First-principles data

PBE+D3(BJ) gives InBPSb (R3m, no. 160) a unit cell volume (hexagonal axes) of 259.4 Å³ and a number of formula units Z of 3. r2SCAN+rVV10 predicts that Tl2MnCrCl6 (I4/mmm, no. 139) has a conventional cell volume of 488.8 Å³ and a number of atoms in the cell of 20. optB88-vdW predicts that AuFe2Zn (P4/mmm, no. 123) has a cell volume of 55.82 Å³ and a number of formula units Z of 1. DFT-HSE06 predicts that ZrSeH2 (R3m) has a volume of the unit cell (hexagonal axes, 12 atoms) of 145.8 Å³.